Computed values

Calculations on monoclinic LaTaN3 (space group P21/c, monoclinic) with r²SCAN yield an electron effective mass of 0.90 electron masses.